Simulation summary

| Formula | Space group | Functional | Result |
|---|---|---|---|
| TaLaMg2O6 | P4/mmm | r²SCAN | volume of the unit cell 154.4 Å³; number of formula units Z 1 |
| WMo2O9 | P-3m1 | PET-OMat-S (machine-learned potential) | volume of the unit cell (Z = 1) 168.5 Å³ |
| Cu3SrO4 | Cmmm | GGA-PBEsol | volume of the unit cell 210.3 Å³; number of formula units Z 2 |
| ScBN2 | P3m1 | GGA-PBE | volume of the unit cell (4 atoms) 41.26 Å³ |
| ZrYN2 | R-3m | r²SCAN | volume of the unit cell (hexagonal axes) 157.8 Å³; number of atoms in the cell 12 |
| AlGaN2 | P3m1 | PW91 | volume of the unit cell (12 atoms) 135.5 Å³ |
| Au4NiFe3 | P2/m | EAM (force field) | volume of the unit cell (8 atoms) 112.7 Å³ |
| GaSBr | P4_2 | GGA-PBE | volume of the unit cell 419.2 Å³; number of formula units Z 4 |
| Ca2Sc2Pb2O | I4/mmm | DFT-LDA | volume of the unit cell (Z = 2) 307.6 Å³; volume per atom 21.97 Å³ |
| Cd2MgSe2S | P2_1 | r²SCAN | volume of the unit cell 321.0 Å³; number of atoms in the cell 12 |
| EuAlBS4 | I222 | r²SCAN+rVV10 | volume of the unit cell (Z = 2) 287.1 Å³; volume per atom 20.51 Å³ |
| Ni5Pt2Co | I4/mmm | EAM (force field) | volume of the unit cell (16 atoms) 186.9 Å³; volume per atom 11.68 Å³ |
| Ru2PtPd | P4/mmm | HSE | volume of the unit cell 56.16 Å³; number of atoms in the cell 4 |
| La3Ag3Si2Ge | P-62m | HSE | volume of the unit cell 208.8 Å³; number of formula units Z 1 |
| Ga3Mo2B2 | Cmmm | r²SCAN | volume of the unit cell 170.0 Å³; number of atoms in the cell 14 |
| CuPdTi2 | Pmm2 | EAM (force field) | volume of the unit cell 63.34 Å³; number of atoms in the cell 4 |
| cavoite (V3CaO7) | - | r²SCAN+U | volume of the unit cell 573.3 Å³; number of atoms in the cell 44 |
| TaBiBa2O6 | C2/m | WC | volume of the unit cell (20 atoms) 314.5 Å³; volume per atom 15.72 Å³ |
| Al6NiCo3W6 | P-6 | SevenNet-0 (machine-learned potential) | volume of the unit cell 231.9 Å³; number of atoms in the cell 16; volume per atom 14.50 Å³ |
| Au | Im-3m | r²SCAN | volume of the unit cell 35.33 Å³; number of atoms in the cell 2; volume per atom 17.66 Å³ |
| PbSn3SSe2Te | Pmm2 | r²SCAN | volume of the unit cell 230.5 Å³; number of atoms in the cell 8 |
| LaGa2AlSb4 | C2/m | r²SCAN | volume of the unit cell 423.9 Å³; number of atoms in the cell 16 |
| witherite (BaCO3) | Pnma | HSE | volume of the unit cell (20 atoms) 308.6 Å³; volume per atom 15.43 Å³ |
| KInS2 | C2/c | optB88-vdW | volume of the unit cell (Z = 16) 1809 Å³ |
| Ga2Al2BAs5 | R3m | PET-OMat-S+D3(BJ) (machine-learned potential) | volume of the unit cell (hexagonal axes, Z = 3) 629.8 Å³; volume per atom 20.99 Å³ |
| VCoO3 | P-1 | r²SCAN+U | volume of the unit cell 100.6 Å³; number of atoms in the cell 10 |
| SnPbCd2SeTe3 | Pm | r²SCAN+rVV10 | volume of the unit cell (8 atoms) 268.8 Å³ |
| InPd7Ge2 | I4/mmm | r²SCAN | volume of the unit cell 323.7 Å³; number of formula units Z 2; volume per atom 16.19 Å³ |
| Zn4N | Pm-3m | DFT-LDA | volume of the unit cell 65.88 Å³; number of atoms in the cell 5; volume per atom 13.18 Å³ |
| RbFrTeF6 | P3 | r²SCAN | volume of the unit cell 172.8 Å³; number of formula units Z 1 |
| Pt3Ta5 | Cmmm | r²SCAN+SOC | volume of the unit cell 267.4 Å³; number of atoms in the cell 16 |
| 1T-ZrTe2 | P-3m1 | rev-vdW-DF2 | volume of the unit cell (Z = 1) 89.65 Å³ |